DFT results

Li6SeO6 [R-3, No. 148] | HSE06 | calculated least direct gap 4.89 eV | calculated band gap with spin-orbit coupling 4.39 eV